DFT results

formula	symmetry	method	energy gap at the r²SCANh level [eV]	minimum direct gap minus fundamental gap from r2SCANh [eV]
Mn3K2Po4	Ibam, no. 72	r²SCANh	2.27	0.07